| Crystal | Method | Volume of the unit cell [Å³] | Number of atoms in the cell |
|---|---|---|---|
| perovskite SrGeO₃ | HSE06 | 54.75 | 5 |